Q: What does r2SCAN+D4 give for LuAu2 (P6/mmm)?
A: The conventional cell volume (3 atoms) is 60.87 Å³ and the volume per atom is 20.29 Å³.

Q: What does r2SCAN+rVV10 give for CsKNaBi (P-3m1)?
A: The conventional cell volume (8 atoms) is 340.4 Å³.

Q: What does r²SCAN give for the lithium bismuth oxide LiBiO2 (C2/c, No. 15)?
A: The conventional cell volume is 270.9 Å³ and the number of formula units Z is 4.

Task: estimate the SevenNet-0 (machine-learned potential) result for CaO6RuSb2 (R3, No. 146).
Answer: conventional cell volume (hexagonal axes) 434.7 Å³ and number of atoms in the cell 30